r2SCAN meta-GGA gives Sr2Cu2Al3 (C2/m, no. 12) a formation energy per atom of -0.3 eV/atom.
r2SCAN+rVV10 predicts that Cs2CaP2O6 (R-3m, no. 166) has a V/N of 16 Å^3/atom.